Calculated properties

[r2SCAN+rVV10] AgY3SiSe7 [R3, rhombohedral]: volume = 26.4 Å³ per atom
[PBEsol] Zn2GeO4 (zinc germanate) [I-42m, tetragonal], same cell size and shape as Zn2SiO4: lowest optical phonon at the zone centre (negative if imaginary) = 134.4 cm⁻¹, mean electronic relative permittivity = 3.740, long-wavelength refractive index (mean over directions) = 1.934, birefringence (extraordinary less ordinary index) = 0.005 [observed: unstrained Zn2GeO4 (hexagonal, R-3): refractive index 1.802 (at 589 nm, along c)]
[r²SCAN] CuRhTa [Pnma, orthorhombic]: net magnetic moment = 0.00 μB per atom
[r²SCAN] Pt4Rh7Ru [P-3m1, trigonal], 99Ru Mössbauer spectrum: isomer shift against Ru metal (Ru) = -0.02 mm/s, quadrupole coupling (Ru) = 0.06 mm/s, field gradient Vzz (Ru) = 0.81 ×10²¹ V/m², field gradient's asymmetry (Ru) = 0.00